First-principles data

Mg2S2SeZn in #36, V_Zn, at the chemical potential limit most favorable to the defect
functional: r2SCAN with HSE06 band edges
E_form at the VBM (q = +4): 1.52 eV
E_form at the VBM (q = +3): 1.06 eV
E_form at the VBM (q = +2): 0.83 eV
E_form at the VBM (q = +1): 2.04 eV
E_form at the VBM (q = 0): 2.65 eV
E_form at the VBM (q = -1): 3.98 eV

SSb2Te2 in #166, S_i, at the chemical potential limit most favorable to the defect
functional: r2SCAN+rVV10 with HSE06 band edges
E_form at the VBM (q = +2): 1.93 eV
E_form at the VBM (q = +1): 2.14 eV
E_form at the VBM (q = 0): 1.98 eV
E_form at the VBM (q = -1): 2.78 eV
E_form at the VBM (q = -2): 3.37 eV

alpha-GeTe, Re_Ge, at the chemical potential limit most favorable to the defect
functional: r2SCAN+rVV10 with HSE06 band edges
E_form at the VBM (q = +2): 2.48 eV
E_form at the VBM (q = +1): 2.69 eV
E_form at the VBM (q = 0): 2.98 eV
E_form at the VBM (q = -1): 3.45 eV

Cu3La3Sb4 in #220, La_i, at the chemical potential limit most favorable to the defect
functional: r2SCAN with HSE06 band edges
remark: further charges may be stable
E_form at the VBM (q = +4): 5.10 eV
E_form at the VBM (q = +3): 5.40 eV
E_form at the VBM (q = +2): 5.86 eV

FK5O13Si4Y2 in #11, V_F, at the chemical potential limit most favorable to the defect
functional: r2SCAN with HSE06 band edges
remark: further charges may be stable
E_form at the VBM (q = +1): -2.44 eV
E_form at the VBM (q = 0): 1.72 eV
E_form at the VBM (q = -1): 7.37 eV

KMgO9P3 in #188, Cl_O, 12l Wyckoff site, x = 0.07, y = 0.41, z = 0.12, chemical potential limit most favouring the defect
functional: r2SCAN with HSE06 band edges
E_form at the VBM (q = +1): -1.65 eV
E_form at the VBM (q = 0): 2.83 eV
E_form at the VBM (q = -1): 6.52 eV

BaS3Sn in #62, La_Ba, at the chemical potential limit most favorable to the defect
functional: r2SCAN+rVV10 with HSE06 band edges
remark: further charges may be stable
E_form at the VBM (q = +1): -1.18 eV

monoclinic LaO4Ta, V_O, 4e position (0.16, -0.01, 0.14), grown under conditions most conducive to this defect
functional: r2SCAN with HSE06 band edges
remark: further charges may be stable
E_form at the VBM (q = +2): -6.49 eV
E_form at the VBM (q = +1): -2.52 eV
E_form at the VBM (q = 0): 1.78 eV

Ba2Sn3O8 in C2/m, K on Ba's site, in the growth that favours it most
functional: r2SCAN with HSE06 band edges
E_form at the VBM (q = +1): 1.30 eV
E_form at the VBM (q = 0): 1.43 eV
E_form at the VBM (q = -1): 2.59 eV

CsCdP3O9 in Pnma, Cs vacancy, in the growth that favours it most
functional: r2SCAN with HSE06 band edges
remark: further charges may be stable
E_form at the VBM (q = 0): 1.36 eV
E_form at the VBM (q = -1): 3.09 eV

Ba2TeSe2 in I4/mmm, Te vacancy, in the growth that favours it most
functional: r2SCAN+rVV10 with HSE06 band edges
E_form at the VBM (q = +2): 0.96 eV
E_form at the VBM (q = +1): 1.31 eV
E_form at the VBM (q = 0): 0.84 eV

Ba2CsO10Ta3 in #123, V_Ta, 1d position, fractional coordinates 0.5, 0.5, 0.5, optimal growth conditions for forming this defect
functional: r2SCAN with HSE06 band edges
E_form at the VBM (q = -1): 8.79 eV
E_form at the VBM (q = -2): 10.19 eV
E_form at the VBM (q = -3): 12.03 eV
E_form at the VBM (q = -4): 12.91 eV
E_form at the VBM (q = -5): 14.51 eV

As2Ba2Mg in #36, Ba_Mg, at the chemical potential limit most favorable to the defect
functional: r2SCAN+rVV10 with HSE06 band edges
E_form at the VBM (q = +2): 1.93 eV
E_form at the VBM (q = +1): 1.41 eV
E_form at the VBM (q = 0): 1.13 eV

Rb2Li2SiO4 in P-1, Al on Si's site, in the growth that favours it most
functional: r2SCAN with HSE06 band edges
E_form at the VBM (q = +1): 0.99 eV
E_form at the VBM (q = 0): 1.15 eV
E_form at the VBM (q = -1): 2.67 eV

Pt3Se8Ta2 in #55, Mo_Ta, at the chemical potential limit most favorable to the defect
functional: r2SCAN with HSE06 band edges
remark: further charges may be stable
E_form at the VBM (q = +1): -0.05 eV
E_form at the VBM (q = 0): 0.76 eV
E_form at the VBM (q = -1): 2.08 eV

S4Y2Zn in #62, F_S, 4c site at fractional coordinates (0.07, 0.25, 0.74), growth optimized for forming this defect
functional: r2SCAN with HSE06 band edges
E_form at the VBM (q = +1): -0.99 eV
E_form at the VBM (q = 0): 2.16 eV
E_form at the VBM (q = -1): 4.84 eV
E_form at the VBM (q = -2): 8.32 eV
E_form at the VBM (q = -3): 12.20 eV